{"compound": "Hf0.1667Si0.1667O0.6667 glass", "method": "r2SCAN+rVV10", "remark": "a learned potential made the glass; this method failed its lab check; its conductivities tend to be low", "harmonic Allen-Feldman heat conductivity at 300 K [W/mK]": 0.585, "thermal diffusivity κ/(ρc) at 300 K [mm²/s]": 0.288}
{"compound": "amorphous Sb28Si27Se35Te10", "method": "r2SCAN+rVV10", "remark": "a learned potential made the glass; this method failed its lab check; its conductivities tend to be low", "harmonic Allen-Feldman heat conductivity at 300 K [W/mK]": 0.138, "thermal diffusivity κ/(ρc) at 300 K [mm²/s]": 0.112}